Ag₂Zn₂O₅ (C2, monoclinic)
functional: r²SCAN
magnetization M: 0.00 μB per atom

GdTi2Mn3 (P4/mmm)
functional: PBEsol+U
remark: not the ground state
magnetization M: 1.78 μB per atom

VCrN₂ (P-3m1, trigonal)
functional: revTPSS
magnetization M: 0.00 μB per atom

In₃₁FeTe₁₆S₃₂ (Cm, monoclinic)
functional: r2SCAN+rVV10
remark: the magnetic order is undecided
magnetization M: 0.06 μB per atom

Rh₃Fe₃Si₂ (Pmmm, orthorhombic)
functional: r²SCAN
magnetization M: 1.29 μB per atom

PtNiGd₂O₆ (P2₁/c, monoclinic)
functional: r2SCAN+U
magnetization M: 0.20 μB per atom

CuNi₄Nd (Cmmm, orthorhombic)
functional: GGA-PBEsol
magnetization M: 0.41 μB per atom

GaInS₂ (R3m, rhombohedral)
functional: r2SCAN+rVV10
magnetization M: 0.00 μB per atom

CoMn4O8 (C2/m)
functional: r2SCAN+U
magnetization M: 1.15 μB per atom

Ga(NO2)(NO3)4 (I-4)
functional: r2SCAN+rVV10
magnetization M: 0.00 μB per atom

Ga₃Fe₃Mn₂ (Pmmm, orthorhombic)
functional: r²SCAN
magnetization M: 1.69 μB per atom

BiCa₂SrN₃ (C2/m, monoclinic)
functional: HSE06
magnetization M: 0.00 μB per atom

CoMnSe3 (Pmn21)
functional: r2SCAN+rVV10
remark: the magnetic order is undecided
magnetization M: 0.20 μB per atom

IrCr₃Hf₂ (P6₃/mmc, hexagonal)
functional: r²SCAN
magnetization M: 0.26 μB per atom

In₃La₁₀Sb₃ (P-62m, hexagonal)
functional: r²SCAN
magnetization M: 0.00 μB per atom

Hf₃C₂O (C2/m, monoclinic)
functional: r2SCAN+rVV10
magnetization M: 0.00 μB per atom

MgTi5 (Cm)
functional: r²SCAN
magnetization M: 0.00 μB per atom

GaVO4 (P3121)
functional: r2SCAN+U
magnetization M: 0.00 μB per atom

(0 0 1)-oriented chromium antimony trisulfide surface (Pnma, orthorhombic), 12.5-Å-thick slab
functional: HSE12
magnetization M: 0.60 μB per atom

AgNi₄ (R-3m, rhombohedral), in the unit cell of Pd₄Ag
functional: HISS
magnetization M: 0.93 μB per atom

Y₁₃Gd₃O₂₃ (P1, triclinic)
functional: r²SCAN
remark: the magnetic order is undecided
magnetization M: 0.18 μB per atom

Zn₉Ir₁₅Co₈ (P3m1, trigonal)
functional: r²SCAN
remark: the magnetic order is undecided
magnetization M: 0.00 μB per atom

Al₄PtRh₂Ni (R-3m, rhombohedral)
functional: r²SCAN
magnetization M: 0.00 μB per atom

δ-germanium(IV) sulfide
functional: r2SCAN+rVV10
magnetization M: 0.00 μB per atom